Computed values

BaRh2Ge2 (space group P2_1/c); r2SCAN; magnetic moment per formula unit 0.00 μB
Cr3B4 (space group Immm); vdW-DF-cx; magnetic moment per formula unit 0.00 μB
MnFe3As2 (space group P4mm); r2SCAN; magnetic moment per formula unit 0.00 μB
Ti2CuIn (space group P4/mmm); r2SCAN (remark: other calculations of this phase find no net moment); total magnetic moment 2.27 μB per formula unit